DFT results

With SevenNet-0 (machine-learned potential), we obtain for VZr2 intermetallic in P6/mmm a cell volume of 59.42 Å³ and a number of formula units Z of 1. With WC, we obtain for SrMgPdZn intermetallic in R3m a cell volume (hexagonal axes, Z = 3) of 286.0 Å³. With GGA-PBE, we obtain for Cs2H6SnO6 in R-3 a cell volume (hexagonal axes, Z = 3) of 612.6 Å³. Calculations on sodium phosphide (Na2P3) in C2/m with r²SCAN+rVV10 yield a cell volume of 433.6 Å³ and a number of formula units Z of 4. With revPBE, we obtain for Ba3GeSe4 in Pm-3m a cell volume (8 atoms) of 284.4 Å³ and a volume per atom of 35.54 Å³. With r²SCAN+rVV10, we obtain for NiNF in P-3m1 a cell volume of 58.62 Å³, a number of formula units Z of 2 and a volume per atom of 9.770 Å³. With r²SCAN, we obtain for Cs2K2CdAsP in R3m a cell volume (hexagonal axes) of 891.0 Å³ and a number of formula units Z of 3. With r²SCAN+rVV10, we obtain for thorium chloride (ThCl4) in I41/a a cell volume (20 atoms) of 527.6 Å³.